Simulation summary

Compound & Space group & System & Theory & Result \\
\hline
PdAl & P213 & - & PBEsol & computed band gap 0.00 eV \\
YbCd2Sb2 & P-3m1 & - & r²SCAN+rVV10 & compression modulus 49 GPa \\
ScRb₃Cl₆ & No. 225 & - & r²SCAN+rVV10 & conduction-band effective mass 3.30 mₑ \\
C₁₇H₁₉ClN₂Ti & No. 2 & - & r²SCAN+rVV10 & formation energy relative to the convex hull 161 meV atom⁻¹; cohesive energy 4.95 eV per atom; mass per unit volume 1.46 g/cm^3 \\
ScTeCl & Pmmn & - & r²SCAN+rVV10 & average Bader volume per Sc atom 11.1 Å3; average Bader volume per Te atom 41.1 Å3; average Bader volume per Cl atom 33.2 Å3 \\
RhNb₅ & No. 65 & - & r2SCAN & Nb 4d orbital occupancy per atom 4.2; occupied Nb 4d band center relative to the Fermi level -2.06 eV; Rh 4d orbital occupancy per atom 8.1; occupied Rh 4d band center relative to the Fermi level -3.43 eV \\
AgZnAl2 & R-3m & - & r2SCAN & (ρλ)_max (worst transport axis) 16.9 ×10⁻¹⁶ Ω m² \\
Ca₃SrTe₄ & No. 65 & - & r²SCAN with spin–orbit coupling & a-axis electrical conductivity per relaxation time σ/τ of the undoped material at 900 K 0.00024 ×10¹⁸ per Ω m s; intrinsic b-axis conductivity normalised by the relaxation time τ at 900 K 0.00024 ×10¹⁸ per Ω m s; σcc/τ at zero doping and T = 900 K 0.00023 ×10¹⁸ per Ω m s \\
Y3Ag3TiS8 & R-3m & electrons & HSE06 with spin–orbit coupling & 300 K Seebeck coefficient when doped to 1e+18 carriers per cubic centimeter -706 μV K⁻¹; 300 K Seebeck coefficient when doped to 1e+19 carriers per cubic centimeter -508 μV K⁻¹; 300 K Seebeck coefficient when doped to 1e+20 carriers per cubic centimeter -313 μV K⁻¹; 300 K Seebeck coefficient when doped to 1e+21 carriers per cubic centimeter -130 μV K⁻¹ \\
SrS(100) on top of hexagonal CdSe(101̄0) & - & - & r²SCAN+rVV10 & work of separation 0.459 J m-2; shortest distance across the interface 2.64 Å; interfacial dipole shift -1.86 eV \\
P63/mmc V2AlC(0001) on I-42d AgInSe2(110), fit 2 & - & - & r²SCAN+rVV10 & shortest distance across the interface 2.39 Å; interfacial dipole shift 0.406 eV \\
GaZn₂Mn₃ & No. 164 & - & r2SCAN & mass per unit volume 7.14 g/cm^3; energy relative to competing phases 15 meV atom⁻¹; cohesive energy 2.72 eV per atom; Fermi-level density of states 0.28 per eV per atom \\